{"formula": "hexagonal Ni₂Co₉U₃B₄", "sg": "P6/mmm", "xc": "r2SCAN meta-GGA", "net moment m per formula unit [μ_B]": 0.52}
{"formula": "MgTi2O2", "sg": "R-3m", "xc": "r2SCAN meta-GGA", "total spin moment [μB per formula unit]": 0.00}
{"formula": "orthorhombic Ta₃Na₂Se₉", "sg": "Imm2", "xc": "r2SCAN meta-GGA", "net magnetic moment [μB per formula unit]": 0.00}
{"formula": "cubic CoRuMnSi", "sg": "F4̄3m", "xc": "r2SCAN meta-GGA", "net moment [μB/formula unit]": 4.03}
{"formula": "K3LiAg2As2", "sg": "C2/m", "xc": "HSE06 hybrid DFT", "magnetic moment [μB per formula unit]": 0.00}
{"formula": "trigonal Ba₁₄AgTl₆F₄₆", "sg": "P3̄", "xc": "r2SCAN meta-GGA", "magnetic moment per formula unit [μB]": 0.00}
{"formula": "orthorhombic InBa₄Ge₃", "sg": "Pmm2", "xc": "r2SCAN meta-GGA", "total spin moment per formula unit [μB]": 0.5}
{"formula": "cubic In₃MnSr", "sg": "Pm3̄m", "xc": "r2SCAN meta-GGA", "magnetic moment per formula unit [μB]": 0.00}
{"formula": "LiIn5P4Te2", "sg": "R3m", "xc": "r2SCAN meta-GGA", "total spin moment [μB per formula unit]": 0.00}
{"formula": "monoclinic NbCu₂KS₄", "sg": "P2", "xc": "r2SCAN+rVV10", "total magnetic moment per formula unit [μB]": 0.00}
{"formula": "LiMgPdSn-type CoFeMnSi", "xc": "r2SCAN meta-GGA", "M_tot [μB per formula unit]": 4.0}
{"formula": "orthorhombic Al₃Pu₂Si₄", "sg": "Cmce", "xc": "r2SCAN meta-GGA", "total spin moment per formula unit [μB]": 10.75}